Computed values

1. C₆H₁₆N₂S₄W in #2: r2SCAN+rVV10 m*_DOS (electrons) 3.3 m₀, effective density of states in the conduction band at 300 K 1.5e+20 cm^-3, energy separation to the next conduction band 0.04 eV, effective hole mass 2.6 m₀, hole DOS effective mass 4.2 m₀, effective density of states at the valence band edge at 300 K 2.1e+20 cm^-3